Computed values

When defect chalcopyrite Ga$_{2}$CdSe$_{4}$ is calculated with AFQMC on cohesion (against r2SCAN+rVV10), the AFQMC correction to E$_{coh}$ is -0.09 eV per atom.

When MoAgAsS in P3m1 is calculated with AFQMC on cohesion (against r2SCAN+rVV10), the AFQMC correction to E$_{coh}$ is 0.12 eV per atom.